Ca₂PbO₄ in Pbam | DFT-HSE06 | unit cell volume (14 atoms) 192.5 Å³
Li₅Cu₂Ni₃O₁₀ in P1̄ | DFT-r2SCAN | unit cell volume (Z = 1) 168.2 Å³
RuPtGaAl in Pmmm | DFT-r2SCAN | cell volume 55.12 Å³ | number of atoms in the cell 4
TaN in P63/mmc | DFT-r2SCAN | volume of the unit cell (Z = 2) 43.18 Å³ | volume per atom 10.80 Å³
RbAg₂AuS₂ in C2/m | r²SCAN+rVV10 | cell volume (Z = 2) 317.5 Å³
PdNiCuIn in Pmmm | DFT-HSE06 | unit cell volume (Z = 1) 57.11 Å³
CaCu₂GeS₄ in I4̄2m | MACE-MPA-0 (machine-learned potential) | unit cell volume 333.8 Å³ | number of formula units Z 2
UIr₂BeSi in P4/nmm | DFT-r2SCAN | unit cell volume 158.1 Å³ | number of atoms in the cell 10 | volume per atom 15.81 Å³